Calculations on RuTi2NbN4 (#156) with r²SCAN yield an energy of formation of -1.03 eV/atom.
Calculations on In4AlN3As2 (Cm) (-2% uniaxial strain along [010]) with LDA yield a density of states within about 0.2 eV of the Fermi level of 0.104 states/eV per atom.
With r2SCAN with HSE06 band edges, we obtain for Ca on the Ag site (CaAg) in AgCaP (#189) (in the growth limit that most favours this defect) a formation energy with Fermi level in mid gap of 0.95 eV.
With r2SCAN with HSE06 band edges, we obtain for a Ca interstitial (Ca_i) in Nb2Ca4O9 (#14) (remark: further charges may be stable) a transition level above valence band (+2/+1) of 4.14 eV.
Calculations on Al4RhTi7C4 (#39) (dopants far apart) with HSE06 yield a density of states within about 0.4 eV of the Fermi level of 0.387 states/eV per atom.
Calculations on ordered Mg0.5Hg0.5S (#8) with r²SCAN yield an elastic constant (C46) of 6.3 GPa.
Calculations on AgCs6Br5 (#12) with r2SCAN+rVV10 yield a mean Bader charge (Cs) of 0.82 e, a mean Bader charge (Ag) of -0.71 e and a mean Bader charge (Br) of -0.84 e.
Calculations on MoLuO4 (#15) with r2SCAN+U yield a rms displacement at 298 K (Lu, a) of 0.065 Å, a rms displacement at 298 K (Lu, b) of 0.062 Å, a rms displacement at 298 K (Lu, c) of 0.066 Å, a rms displacement at 298 K (Mo, a) of 0.058 Å, a rms displacement at 298 K (Mo, b) of 0.061 Å and a rms displacement at 298 K (Mo, c) of 0.053 Å.
With r²SCAN, we obtain for GdCeO2Te (#107) an electron density of states mass of 4.3 m_e, an effective density of conduction states at 300 K of 2.2e+20 per cm³, a distance to the next conduction band of its spin of 0.10 eV, a hole mass of 25 m_e, a hole density of states mass of 15 m_e and an effective density of valence states at 300 K of 1.4e+21 per cm³.
Calculations on PdHf2Sb3 (#115) with PBEsol+SOC yield a plasma energy (a) of 4.4 eV and a plasma energy (c) of 1.7 eV.
Calculations on AlIrRhY2 (#44) with r²SCAN yield a plasma frequency of 3.51 eV, a rms Fermi velocity of 4.39 ×10⁵ m/s, a resistivity times mean free path of 19.8 ×10⁻¹⁶ Ω m², a lowest plasma frequency of 2.37 eV, a highest plasma frequency of 4.88 eV and a resistivity times mean free path along best axis of 12.0 ×10⁻¹⁶ Ω m².
With r²SCAN, we obtain for Ta2Fe3Ru (P63/mmc) a sizes of spin moments (with spin-orbit coupling, Fe) of 2.50 μB.
With r²SCAN, we obtain for Hf2Sc3YN6 (#12) a daylight through a 10 nm film of 95 %, a width of hyperbolic range of 0.00 eV and a mean interband ε2 from 800 to 2500 nm of 2.4.
With HSE06, we obtain for a complex of a vanadium dopant on a Si site and an Al dopant on a Si site in 4H-silicon carbide a transition level above valence band (0/-1) of 1.55 eV, a transition level below conduction band (0/-1) of 1.59 eV, a transition level above valence band (-1/-2) of 2.57 eV and a transition level below conduction band (-1/-2) of 0.57 eV.
Calculations on Mg2Na2P3O9N (#198) with r2SCAN shifted to the HSE06 gap yield a refractive index at long wavelengths of 1.59, an electronic permittivity of 2.54, a refractive index at 589 nm of 1.61, a Abbe number of 78, an onset of direct absorption at 1 per μm of 7.87 eV and a calculated onset above band gap of 0.79 eV.
With r2SCAN+rVV10, we obtain for antiperovskite InPr3N (#221) an electrons per atom (filled shells, Pr 5d) of 1.9, a band centre from the Fermi level (filled shells, Pr 5d) of -1.84 eV, an electrons per atom (filled shells, In 5s) of 1.2, a band centre from the Fermi level (filled shells, In 5s) of -5.33 eV, an electrons per atom (filled shells, In 5p) of 2.4 and a band centre from the Fermi level (filled shells, In 5p) of -1.32 eV.